DFT results

Ba2Sc2O5 [P4/mmm, no. 123] by DFT-LDA => volume of the unit cell (9 atoms) 134.6 Å³
Ta7Ge [Pm-3, no. 200] by DFT (PBEsol) => cell volume V 139.3 Å³, number of formula units Z 1
spinel CdCr2Se4 [Fd-3m] by CHGNet 0.3.0 (machine-learned potential) => unit cell volume (Z = 8) 1283 Å³
YMn2Si2 [I4/mmm, no. 139] by r2SCAN meta-GGA => unit cell volume (10 atoms) 158.0 Å³